crystal	symmetry	functional	cell volume V [Å³]	number of formula units Z
Cd4Zn2TeS5	C2	DFT (LDA)	566.2	2